hexagonal BN, boron-site tungsten (WB), at the defect's most favorable μ limit
functional: r2SCAN+rVV10 with HSE06 band edges
formation energy E_f of the defect with charge -3 for a Fermi level at the top of the valence band: 21.88 eV

CuHg2BS4 (I-4), Li on Hg's site, site 2c at 0 0.5 0.25, in the growth that favours it most
functional: r2SCAN with HSE06 band edges
formation energy E_f of the defect with charge 0 for a Fermi level at the top of the valence band: 0.63 eV
formation energy E_f of the defect with charge -1 for a Fermi level at the top of the valence band: 0.66 eV

Ba4Ga2O7 (No. 14), hydrogen at an interstitial site (H_i), at the defect's most favorable μ limit
functional: r2SCAN with HSE06 band edges
formation energy E_f of the defect with charge +1 for a Fermi level at the top of the valence band: -1.87 eV
formation energy E_f of the defect with charge -1 for a Fermi level at the top of the valence band: 4.83 eV

PdGeSeS2 (No. 12), selenium-site fluorine (FSe), at the defect's most favorable μ limit
functional: r2SCAN+rVV10 with HSE06 band edges
formation energy E_f of the defect with charge +1 for a Fermi level at the top of the valence band: 0.76 eV
formation energy E_f of the defect with charge 0 for a Fermi level at the top of the valence band: 1.91 eV
formation energy E_f of the defect with charge -1 for a Fermi level at the top of the valence band: 3.42 eV

distorted perovskite SrHfS3, hafnium-site niobium (NbHf), at the defect's most favorable μ limit
functional: r2SCAN with HSE06 band edges
remark: further charges may be stable
formation energy E_f of the defect with charge +1 for a Fermi level at the top of the valence band: -0.56 eV
formation energy E_f of the defect with charge 0 for a Fermi level at the top of the valence band: 0.96 eV
formation energy E_f of the defect with charge -1 for a Fermi level at the top of the valence band: 2.86 eV
formation energy E_f of the defect with charge -2 for a Fermi level at the top of the valence band: 5.08 eV
formation energy E_f of the defect with charge -3 for a Fermi level at the top of the valence band: 8.30 eV

Ba2Zr7O16 (R-3), Mn on Zr's site, site 3a at 0 0 0, in the growth that favours it most
functional: r2SCAN with HSE06 band edges
formation energy E_f of the defect with charge +2 for a Fermi level at the top of the valence band: -0.32 eV
formation energy E_f of the defect with charge +1 for a Fermi level at the top of the valence band: 0.46 eV
formation energy E_f of the defect with charge -1 for a Fermi level at the top of the valence band: 4.29 eV
formation energy E_f of the defect with charge -2 for a Fermi level at the top of the valence band: 7.72 eV

Ag2Zn3F8 (No. 12), fluorine-site oxygen (OF), Wyckoff position 4i (0.1, 0, 0.67), at the chemical potential limit that most favours the defect
functional: r2SCAN with HSE06 band edges
remark: further charges may be stable
formation energy E_f of the defect with charge 0 for a Fermi level at the top of the valence band: 1.35 eV
formation energy E_f of the defect with charge -1 for a Fermi level at the top of the valence band: 3.38 eV

RbH2PO2 (No. 62), native hydrogen interstitial (H_i), Δμ from equilibrium with the host's decomposition products
functional: r2SCAN with HSE06 band edges
formation energy E_f of the defect with charge +1 for a Fermi level at the top of the valence band: -2.56 eV
formation energy E_f of the defect with charge 0 for a Fermi level at the top of the valence band: 2.35 eV
formation energy E_f of the defect with charge -1 for a Fermi level at the top of the valence band: 6.07 eV

Al4SnSe7 (No. 7), selenium-on-aluminum antisite defect (SeAl), 2a site (0, 0.06, 0), most favorable growth conditions for the defect
functional: r2SCAN+rVV10 with HSE06 band edges
formation energy E_f of the defect with charge -3 for a Fermi level at the top of the valence band: 7.71 eV

Ta2Sb2S7 (Imm2), S vacancy, site 4d at 0 0.31 0.18, in the growth that favours it most
functional: r2SCAN+rVV10 with HSE06 band edges
remark: further charges may be stable
formation energy E_f of the defect with charge 0 for a Fermi level at the top of the valence band: 0.08 eV
formation energy E_f of the defect with charge -2 for a Fermi level at the top of the valence band: 1.38 eV

2H delafossite AgAlO2, oxygen-site fluorine (FO), Δμ from equilibrium with the host's decomposition products
functional: r2SCAN with HSE06 band edges
remark: further charges may be stable
formation energy E_f of the defect with charge +1 for a Fermi level at the top of the valence band: -0.11 eV

BaHf2O5 (C2/m), interstitial H, in the growth that favours it most
functional: r2SCAN with HSE06 band edges
formation energy E_f of the defect with charge +1 for a Fermi level at the top of the valence band: -2.10 eV
formation energy E_f of the defect with charge -1 for a Fermi level at the top of the valence band: 5.49 eV